At the DFT-r2SCAN level, BaCu2SnSeS3 [P1] shows a powder SHG coefficient of 56.3 pm/V, a maximum SHG coefficient d for parallel pump and harmonic polarizations of 78.6 pm/V and a nonlinear optical Miller delta δ_M of 0.256 pm/V.